DFT results

[r2SCAN] orthorhombic Ni3V2B2 (Cmmm): conventional cell volume = 135.0 Å³, number of atoms in the cell = 14
[MS1] trigonal Al2InAsSb2 (P3m1): conventional cell volume (6 atoms) = 175.4 Å³